DFT results

Calculations on LaIrSb2 [Cmmm] with r2SCAN+rVV10 yield a Bader partial charge averaged over La sites of 1.55 e, a Bader partial charge averaged over Ir sites of -1.13 e and a Bader partial charge averaged over Sb sites of -0.21 e.
Calculations on Y5Ru4Ga [P4/mmm] with r2SCAN yield a Bader partial charge averaged over Y sites of 1.51 e, a Bader partial charge averaged over Ru sites of -1.59 e and a Bader partial charge averaged over Ga sites of -1.18 e.
Calculations on V2TeSe3 [Pm] with r2SCAN+rVV10 yield a Bader partial charge averaged over V sites of 1.32 e, a Bader partial charge averaged over Te sites of -0.38 e and a Bader partial charge averaged over Se sites of -0.76 e.
With r2SCAN, we obtain for Mg8SnBi2 [C2/m] a Bader partial charge averaged over Mg sites of 1.02 e, a Bader partial charge averaged over Sn sites of -3.17 e and a Bader partial charge averaged over Bi sites of -2.48 e.
With r2SCAN, we obtain for BaIr2Si2 [Fddd] a Bader partial charge averaged over Ba sites of 1.33 e, a Bader partial charge averaged over Ir sites of -1.77 e and a Bader partial charge averaged over Si sites of 1.11 e.
Calculations on tetragonal F4Fr2Mg [I4/mmm, tetragonal] with r2SCAN yield a Bader partial charge averaged over Fr sites of 0.91 e, a Bader partial charge averaged over Mg sites of 1.80 e and a Bader partial charge averaged over F sites of -0.91 e.
Calculations on triclinic GeRbTe3 [P-1, triclinic] with r2SCAN+rVV10 yield a Bader partial charge averaged over Rb sites of 0.80 e, a Bader partial charge averaged over Ge sites of 0.43 e and a Bader partial charge averaged over Te sites of -0.41 e.
With r2SCAN, we obtain for monoclinic BiO4Y [C2/c, monoclinic] a Bader partial charge averaged over Y sites of 2.30 e, a Bader partial charge averaged over Bi sites of 2.57 e and a Bader partial charge averaged over O sites of -1.22 e.
With r2SCAN+U, we obtain for monoclinic NH4NiGa2(PO4)3·2H2O [C2/c, monoclinic] a Bader partial charge averaged over N sites of -1.14 e, a Bader partial charge averaged over H sites of 0.57 e, a Bader partial charge averaged over Ni sites of 1.43 e, a Bader partial charge averaged over Ga sites of 2.09 e, a Bader partial charge averaged over P sites of 3.89 e and a Bader partial charge averaged over O sites of -1.48 e.
With r2SCAN, we obtain for tetragonal La2Pt3RhSb4 [P-4m2, tetragonal] a Bader partial charge averaged over La sites of 1.64 e, a Bader partial charge averaged over Rh sites of -0.73 e, a Bader partial charge averaged over Pt sites of -1.18 e and a Bader partial charge averaged over Sb sites of 0.25 e.
With r2SCAN, we obtain for orthorhombic niobium monohydride [Cccm, orthorhombic] a Bader partial charge averaged over Nb sites of 0.73 e and a Bader partial charge averaged over H sites of -0.73 e.
With r2SCAN, we obtain for tetragonal Cu4TiZn5 [P4/mmm, tetragonal] a Bader partial charge averaged over Ti sites of 1.03 e, a Bader partial charge averaged over Cu sites of -0.18 e and a Bader partial charge averaged over Zn sites of -0.06 e.
Calculations on orthorhombic Pt3Ru3Ta2 [Pmmm, orthorhombic] with r2SCAN yield a Bader partial charge averaged over Ta sites of 1.64 e, a Bader partial charge averaged over Ru sites of -0.25 e and a Bader partial charge averaged over Pt sites of -0.85 e.
Calculations on monoclinic Sb3Sc4 [C2/m, monoclinic] with r2SCAN yield a Bader partial charge averaged over Sc sites of 1.39 e and a Bader partial charge averaged over Sb sites of -1.85 e.
Calculations on Cs2LiCrS4 [Fddd] with r2SCAN+rVV10 yield a Bader partial charge averaged over Cs sites of 0.83 e, a Bader partial charge averaged over Li sites of 0.87 e, a Bader partial charge averaged over Cr sites of 1.36 e and a Bader partial charge averaged over S sites of -0.97 e.
Calculations on rhombohedral IrPt2Rh [R3m, rhombohedral] with r2SCAN yield a Bader partial charge averaged over Rh sites of 0.15 e, a Bader partial charge averaged over Ir sites of 0.03 e and a Bader partial charge averaged over Pt sites of -0.09 e.
With r2SCAN, we obtain for orthorhombic S4Y6Zn [Cmcm, orthorhombic] a Bader partial charge averaged over Y sites of 1.53 e, a Bader partial charge averaged over Zn sites of -2.25 e and a Bader partial charge averaged over S sites of -1.73 e.
With r2SCAN, we obtain for monoclinic Al2CdS2Se2 [C2, monoclinic] a Bader partial charge averaged over Cd sites of 0.90 e, a Bader partial charge averaged over Al sites of 2.29 e, a Bader partial charge averaged over Se sites of -1.31 e and a Bader partial charge averaged over S sites of -1.42 e.
Calculations on orthorhombic GePd6Sc [Amm2, orthorhombic] with r2SCAN yield a Bader partial charge averaged over Sc sites of 1.64 e, a Bader partial charge averaged over Pd sites of -0.33 e and a Bader partial charge averaged over Ge sites of 0.36 e.
Calculations on tetragonal AlCu4GaScTi [P4/mmm, tetragonal] with r2SCAN yield a Bader partial charge averaged over Sc sites of 1.49 e, a Bader partial charge averaged over Ti sites of 1.35 e, a Bader partial charge averaged over Cu sites of -0.90 e, a Bader partial charge averaged over Ga sites of -0.13 e and a Bader partial charge averaged over Al sites of 0.91 e.
Calculations on monoclinic Cl6CsInMn2 [C2/c, monoclinic] with r2SCAN+U+rVV10 yield a Bader partial charge averaged over Cs sites of 0.87 e, a Bader partial charge averaged over Mn sites of 1.41 e, a Bader partial charge averaged over In sites of 0.79 e and a Bader partial charge averaged over Cl sites of -0.75 e.
With r2SCAN, we obtain for tetragonal AgCa2F8La [I4/mmm, tetragonal] a Bader partial charge averaged over Ag sites of 0.80 e, a Bader partial charge averaged over Ca sites of 1.71 e, a Bader partial charge averaged over La sites of 2.36 e and a Bader partial charge averaged over F sites of -0.82 e.
Calculations on orthorhombic Cs3Sb2Tl [Ibam, orthorhombic] with r2SCAN+rVV10 yield a Bader partial charge averaged over Cs sites of 0.69 e, a Bader partial charge averaged over Tl sites of 0.06 e and a Bader partial charge averaged over Sb sites of -1.06 e.
Calculations on orthorhombic SnTaTi2 [Cmcm, orthorhombic] with r2SCAN yield a Bader partial charge averaged over Ti sites of 0.97 e, a Bader partial charge averaged over Ta sites of -0.58 e and a Bader partial charge averaged over Sn sites of -1.36 e.